DFT results

With PET-OMAD-S (machine-learned potential), we obtain for CdZnTe2 (space group P-4m2) a bulk modulus of 43 GPa.

With phonons alone in PBEsol, at 300 K, we obtain for Zr2NSe (space group P6_3/mmc) a mean free path of electrons at 300 K of 6.4 nm.